Calculated properties

[HSE06 with independent particles] GeO₅SnSr [C2/c], wavelength: 589: absorption coefficient at 589 nm on HSE06's bands = 0 per μm, electronic permittivity by independent particles on HSE06's bands = 3.14, Abbe number on HSE06's bands = 46.1